Calculated properties

Within PBE+D3, α-Cr2O3 is found to have a conventional cell volume (hexagonal axes) of 286.5 Å³ and a number of formula units Z of 6.